DFT-r2SCAN gives OsSi$_2$P$_4$ in Cmc2$_1$ a magnetic moment of 0.00 μB per formula unit.
r2SCAN+U predicts that Ba$_3$NiRuSbO$_9$ in P$\bar{3}$m1 has a net moment per formula unit of 0.00 μB.
DFT-PBE predicts that trilayer nickelate La$_4$Ni$_3$O$_8$ (remark: other calculations of this phase find no net moment) has a magnetic moment per formula unit of 1.63 μB.
DFT-r2SCAN gives MoMnRu$_6$ in P$\bar{6}$m2 a magnetic moment of 1.30 μB per formula unit.
DFT-r2SCAN gives ZnPtO2 in R-3m a magnetic moment per formula unit of 0.00 μB.
rMS-RPBEl gives NpPd$_2$Si$_2$ in I4/mmm a magnetic moment per formula unit of 0.00 μB.
TASK predicts that CrPt$_2$Cd in P4/mmm has a magnetic moment per formula unit of 0.00 μB.
DFT-PBE predicts that AlSiO$_2$(PO$_4$) in I222 has a total magnetic moment per formula unit of 0.00 μB.
N12 predicts that Hf$_2$FeIr$_3$ in Cmmm (remark: another spin order may be lower) has a total spin moment per formula unit of 1.91 μB.
DFT-r2SCAN gives BiSbO$_5$ in P2$_1$2$_1$2$_1$ a total spin moment per formula unit of 0.00 μB.
DFT-PBEsol gives Ta7Nb2Cd3P6S6 in P-62m a net moment per formula unit of 0.00 μB.
r2SCAN+rVV10 predicts that Ta3MnRh4 in I4/mmm (remark: another spin order may be lower) has a net moment per formula unit of 3.58 μB.
AM05+U+SOC gives Sr2ZrMnO6 in Fm-3m (remark: not the ground state) a magnetic moment of 3.0 μB per formula unit.
r2SCAN+rVV10 predicts that Sn$_7$H in P$\bar{3}$m1 has a total magnetic moment of 0.00 μB/formula unit.
DFT-r2SCAN predicts that RbAg$_5$F$_8$ in C2/m has a total magnetic moment per formula unit of 2.00 μB.
r2SCANh predicts that LiLa$_2$FeO$_6$ in R$\bar{3}$ (remark: not the ground state) has a total spin moment per formula unit of 3.0 μB.
r2SCAN+rVV10 predicts that Tl2CuBr4 in P4/mmm has a total magnetic moment per formula unit of 0.00 μB.
DFT-r2SCAN predicts that Sr$_2$Rh$_4$Sb$_3$As in P$\bar{4}$m2 has a magnetic moment of 0.00 μB per formula unit.
DFT-r2SCAN gives BaSrInF$_7$ in Pnma a total spin moment of 0.00 μB/formula unit.
DFT-r2SCAN gives ZnHfTiO$_5$ in Pmma a magnetic moment of 0.00 μB/formula unit.
DFT-r2SCAN gives AlHfBO$_5$ in C2/c a total spin moment of 0.00 μB per formula unit.
r2SCAN+rVV10 predicts that CaAuZn in Pnma has a total magnetic moment per formula unit of 0.00 μB.
DFT-r2SCAN gives KLaSi in Pnma a magnetic moment per formula unit of 0.00 μB.
DFT-r2SCAN gives NaTi$_5$O$_{10}$ in P2/m (remark: the magnetic order is undecided) a total magnetic moment per formula unit of 0.00 μB.